Simulation summary

## Y2AuGa3 [Cm]
r2SCAN results
remark: metallic, and in good metals electrons carry most of the heat
Pugh's ratio B/G: 1.70
longitudinal sound velocity vL: 4.47 km/s
sound velocity vT (shear mode): 2.57 km/s
average sound speed v_avg: 2.85 km/s
Debye temperature θD: 311 K
minimal lattice thermal conductivity (k_min): 0.72 W/mK

## Ag5Si2S7 [Cc]
r2SCAN results
remark: metallic, and in good metals electrons carry most of the heat
Pugh's ratio B/G: 5.25
longitudinal sound velocity vL: 3.83 km/s
sound velocity vT (shear mode): 1.49 km/s
average sound speed v_avg: 1.69 km/s
Debye temperature θD: 182 K
minimal lattice thermal conductivity (k_min): 0.49 W/mK

## SrPdPt2 [R-3m]
r2SCAN results
remark: metallic, and in good metals electrons carry most of the heat
Pugh's ratio B/G: 2.42
longitudinal sound velocity vL: 4.10 km/s
sound velocity vT (shear mode): 2.11 km/s
average sound speed v_avg: 2.37 km/s
Debye temperature θD: 263 K
minimal lattice thermal conductivity (k_min): 0.65 W/mK

## LaRhIrGe2 [P4/nmm]
r2SCAN results
remark: metallic, and in good metals electrons carry most of the heat
Pugh's ratio B/G: 2.99
longitudinal sound velocity vL: 4.60 km/s
sound velocity vT (shear mode): 2.21 km/s
average sound speed v_avg: 2.49 km/s
Debye temperature θD: 279 K
minimal lattice thermal conductivity (k_min): 0.71 W/mK